In experiments on NaCrSi2O6 (C2/c), the refractive index is 1.764 (at 589 nm, greatest principal value). DFT-HSE06 gives kosmochlor (NaCrSi2O6) an optical dielectric constant of 3.08, a refractive index of 1.75, a linear birefringence of 0.015, a below-bandgap Fresnel reflectance of 0.075 and an electronic polarizability volume of 10.3 Å³ per formula unit.
DFT-HSE06 gives Cu2InO4 (I41/a) an optical dielectric constant of 6.48, a refractive index of 2.55, a linear birefringence of 0.356, a below-bandgap Fresnel reflectance of 0.190 and an electronic polarizability volume of 11.1 Å³ per formula unit.
DFT-r2SCAN gives LiInF4 (Pbcn) an optical dielectric constant of 2.28, an ionic contribution to the dielectric constant of 5.59, a refractive index of 1.51, a linear birefringence of 0.006, a below-bandgap Fresnel reflectance of 0.041 and an electronic polarizability volume of 4.95 Å³ per formula unit.
DFT-HSE06 gives TaNbO2N2 (C2/m) an optical dielectric constant of 6.60, a refractive index of 2.57, a linear birefringence of 0.249, a below-bandgap Fresnel reflectance of 0.193 and an electronic polarizability volume of 12.6 Å³ per formula unit.